According to optB88-vdW, SrPdCuZn (R3m) has a cell volume (hexagonal axes) of 261.3 Å³ and a number of formula units Z of 3.
At the PET-MAD-S 1.6 (machine-learned potential) level, Sc2TaBiN4 (P-6m2) shows a cell volume V of 97.80 Å³ and a number of atoms in the cell of 8.
At the r2SCAN level, ZrCoAs (P4/nmm) shows a unit cell volume (6 atoms) of 106.2 Å³.
At the r2SCAN level, ScNbGaC (P-6m2) shows a unit cell volume (8 atoms) of 123.5 Å³.
According to PET-OMAD-S (machine-learned potential), AgAl (R-3m) has a unit cell volume (hexagonal axes, 6 atoms) of 96.69 Å³ and a volume per atom of 16.11 Å³.
According to LDA, SnPbHf2O6 (Amm2) has a unit cell volume (Z = 2) of 274.0 Å³ and a volume per atom of 13.70 Å³.
At the PBEsol level, Ti3MoRu3Co (P4mm) shows a conventional cell volume (8 atoms) of 110.8 Å³.
According to r2SCAN, ZnGeO3 (R-3) has a cell volume V (hexagonal axes, 60 atoms) of 603.3 Å³.